ordered Ga0.6Al0.4P0.8As0.2 in R3m, No. 160 was studied in DFT-HSE06 (remark: doubtful: it includes the strain energy of another functional's geometry), where its formation energy equals -0.58 eV per atom.
Sc4FeIr3 in I4/mmm was studied in DFT-r2SCAN, where its formation energy equals -0.85 eV per atom.
ScSbN in I4/mmm, No. 139 was studied in r2SCAN+rVV10, where its formation energy equals -1.22 eV per atom.
Within r2SCAN+rVV10, Na3CmI6 in C2, No. 5 is found to have a formation energy of -1.49 eV per atom.